Simulation summary

| Formula | Symmetry | Method | Remark | Result |
|---|---|---|---|---|
| triclinic Al10InYN12 | P-1, No. 2 | PET-OMat-S (machine-learned potential) | - | volume of the conventional unit cell 226.0 Å³; number of formula units Z 1; volume per atom 9.418 Å³ |
| monoclinic LaSbO4 (lanthanum orthoantimonate) | P21/c, No. 14 | r²SCAN+rVV10 | - | unit cell volume 348.5 Å³; number of atoms in the cell 24 |
| rhombohedral Th2LaKTe4 | R-3m, No. 166 | GGA-PBEsol | - | unit cell volume (hexagonal axes) 798.7 Å³; number of formula units Z 3 |
| monoclinic Zn4AsPN6 | Cm, No. 8 | LDA | - | conventional cell volume 255.5 Å³; number of formula units Z 2 |
| orthorhombic CrOF | Pca21, No. 29 | r²SCAN+U | - | volume of the conventional unit cell (Z = 4) 124.6 Å³ |
| NiAs-type vanadium monosulfide | - | PET-OMat-S (machine-learned potential) | - | volume of the unit cell (Z = 2) 53.38 Å³ |
| tetragonal Sr2NiMoO6 (strontium nickel molybdate) | I4/m, No. 87 | r²SCAN+U | - | volume of the conventional unit cell (20 atoms) 244.0 Å³ |
| tetragonal Mn2TaTi3 | P4/mmm, No. 123 | r²SCAN | - | volume of the unit cell 88.56 Å³; number of formula units Z 1 |
| cubic ZrHfSrBaO6 | F-43m, No. 216 | GGA-PBEsol | - | cell volume V 569.4 Å³; number of formula units Z 4 |
| tetragonal SnZnNa2S4 | I-42m, No. 121 | HSE06 | - | unit-cell volume 400.0 Å³; number of formula units Z 2; volume per atom 25.00 Å³ |
| orthorhombic RuY3 | Pnma, No. 62 | CHGNet 0.3.0 (machine-learned potential) | - | unit cell volume (16 atoms) 430.3 Å³; volume per atom 26.89 Å³ |
| tetragonal V2Cs2HF5 | P4/mmm, No. 123 | r²SCAN+U | - | cell volume 154.4 Å³; number of formula units Z 1; volume per atom 15.44 Å³ |
| triclinic C14H14N4O4 | P-1, No. 2 | r²SCAN+rVV10 | - | unit cell volume 324.6 Å³; number of atoms in the cell 36 |
| β-NaFeO2-type magnesium silicon nitride | - | CHGNet 0.3.0 (machine-learned potential) | - | cell volume (16 atoms) 174.1 Å³ |
| BaH2CdO2Cl2 | P3m1 | MACE-MPA-0 (machine-learned potential) | - | unit cell volume 152.5 Å³; number of formula units Z 1 |
| tetragonal In2AsP | P4/mmm, No. 123 | HSE06 | - | unit cell volume 87.04 Å³; number of formula units Z 1 |
| tetragonal PbIn2F4 | I4/mmm, No. 139 | LDA | - | unit cell volume (14 atoms) 243.3 Å³; volume per atom 17.38 Å³ |
| monoclinic Li2WO4 (lithium tungstate) | C2/m, No. 12 | r²SCANh | - | cell volume V 293.2 Å³; number of formula units Z 4; volume per atom 10.47 Å³ |
| trigonal Ag2SrSe2 | P-3m1, No. 164 | PET-MAD-S 1.6 (machine-learned potential) | - | volume of the conventional unit cell (5 atoms) 124.8 Å³ |
| orthorhombic SnGeSTe | Pmn21, No. 31 | vdW-DF3-opt1 | - | unit cell volume 207.0 Å³; number of formula units Z 2; volume per atom 25.87 Å³ |
| orthorhombic TiHf3Ge2 | Fmm2, No. 42 | r²SCAN | - | unit-cell volume 443.9 Å³; number of formula units Z 4 |
| FeTe2 | P-3m1 | rev-vdW-DF2 | not the ground state | cell volume 68.47 Å³; number of formula units Z 1; volume per atom 22.82 Å³ |
| monoclinic VPdBr4 | P2/m, No. 10 | r²SCAN | - | unit cell volume 161.6 Å³; number of atoms in the cell 6 |
| ZnInAlTe4 | I-4 | HSE06+D3 | - | conventional cell volume (14 atoms) 429.1 Å³ |
| monoclinic CsSbSe2 | P21/c, No. 14 | r²SCANh | - | cell volume 590.6 Å³; number of formula units Z 4 |
| rhombohedral NbBiC2 | R3m, No. 160 | LDA | - | cell volume (hexagonal axes) 218.6 Å³; number of formula units Z 3 |
| orthorhombic Sn2PdAg5 | Pmm2, No. 25 | PET-OMat-S (machine-learned potential) | - | unit-cell volume (Z = 1) 150.8 Å³ |
| FeB2 | Pmmn | r²SCAN | - | volume of the conventional unit cell (Z = 2) 45.54 Å³ |
| monoclinic Rh3Ca2O7 | C2/m, No. 12 | r²SCAN | - | unit-cell volume (24 atoms) 264.2 Å³; volume per atom 11.01 Å³ |
| Ba5Ta2Nb2O15 | P-3m1 | SevenNet-l3i5+D3(BJ) (machine-learned potential) | - | unit cell volume (24 atoms) 350.7 Å³; volume per atom 14.61 Å³ |
| Y2Cu3AuGa4 | P-4m2 | r²SCAN | - | unit cell volume 174.1 Å³; number of formula units Z 1; volume per atom 17.41 Å³ |
| stannite Cu2HgSiTe4 | I-42m | GGA-PBEsol | - | volume of the unit cell (16 atoms) 436.8 Å³ |